Computed values

crystal & symmetry & functional & result \\
\hline
MgO₈Zn₇ & #8 & HSEsol & cell volume V (32 atoms) 370.2 Å³ \\
1T-platinum diselenide & - & r2SCAN+rVV10 & cell volume V (3 atoms) 63.35 Å³; volume per atom 21.12 Å³ \\
Hf₅MgZn₆ & #71 & r2SCAN & cell volume V 420.5 Å³; number of formula units Z 2 \\
CrMnNb₂ & #225 & LDA & cell volume V (Z = 4) 220.3 Å³; volume per atom 13.77 Å³ \\
orpiment (arsenic trisulfide) & - & vdW-DF3-opt2 & cell volume V (Z = 4) 452.2 Å³ \\
AgAuCa & #74 & r2SCAN+rVV10 & cell volume V (12 atoms) 253.6 Å³ \\
NaCl-type gallium nitride & - & rSCAN & cell volume V (8 atoms) 75.06 Å³ \\
magnesium orthosilicate & #139 & PET-OMAD-S (machine-learned potential) & cell volume V (Z = 2) 128.4 Å³ \\
CsPb₂PtRh & #119 & PBE & cell volume V 307.1 Å³; number of atoms in the cell 10; volume per atom 30.71 Å³ \\
Ge₆PbSi₅ & #25 & PET-OMAD-S (machine-learned potential) & cell volume V (12 atoms) 271.3 Å³ \\
Pb₃SeTe₂ & #187 & MACE-MPA-0 (machine-learned potential) & cell volume V 204.3 Å³; number of formula units Z 1; volume per atom 34.04 Å³ \\
BaCaPb & Pnma & r2SCAN & cell volume V (Z = 4) 467.2 Å³ \\